Calculated properties

MgMnSe2 (R3m, No. 160) by r2SCAN+rVV10 => Mg-projected ⟨ω_ph⟩ 254 cm⁻¹, Mn-projected ⟨ω_ph⟩ 161 cm⁻¹, Se-projected ⟨ω_ph⟩ 137 cm⁻¹
AuIn5Te8 (C2, No. 5) by r2SCAN+rVV10 => Au-projected ⟨ω_ph⟩ 53 cm⁻¹, In-projected ⟨ω_ph⟩ 113 cm⁻¹, Te-projected ⟨ω_ph⟩ 103 cm⁻¹
Co3MnTe4 (P-43m, No. 215) by DFT (r2SCAN) => mean phonon frequency 136 cm⁻¹, Debye temperature from the first moment of the phonon density of states 260 K, maximum phonon gap 17 cm⁻¹, vibrational zero-point energy 25.2 meV per atom, gravimetric heat capacity at constant volume (298 K) 0.258 J g⁻¹ K⁻¹
Ho6MnTe2 (P-62m, No. 189) by r2SCAN+rVV10 => Ho-projected ⟨ω_ph⟩ 91 cm⁻¹, Mn-projected ⟨ω_ph⟩ 156 cm⁻¹, Te-projected ⟨ω_ph⟩ 104 cm⁻¹
Pb8Zn(BO3)6 (R-3) by DFT (r2SCAN) => Pb-projected ⟨ω_ph⟩ 80 cm⁻¹, Zn-projected ⟨ω_ph⟩ 160 cm⁻¹, B-projected ⟨ω_ph⟩ 872 cm⁻¹, O-projected ⟨ω_ph⟩ 442 cm⁻¹
Ba6PtRu2O12Cl2 (P-3m1) by DFT (r2SCAN) => Ba-projected ⟨ω_ph⟩ 95 cm⁻¹, Pt-projected ⟨ω_ph⟩ 194 cm⁻¹, Ru-projected ⟨ω_ph⟩ 264 cm⁻¹, O-projected ⟨ω_ph⟩ 390 cm⁻¹, Cl-projected ⟨ω_ph⟩ 109 cm⁻¹
Bi6MnTe10 (R-3m, No. 166) by r2SCAN+rVV10 => Bi-projected ⟨ω_ph⟩ 69 cm⁻¹, Mn-projected ⟨ω_ph⟩ 114 cm⁻¹, Te-projected ⟨ω_ph⟩ 91 cm⁻¹
In2SbP (I-42d, No. 122) by r2SCAN+rVV10 => In-projected ⟨ω_ph⟩ 117 cm⁻¹, Sb-projected ⟨ω_ph⟩ 126 cm⁻¹, P-projected ⟨ω_ph⟩ 281 cm⁻¹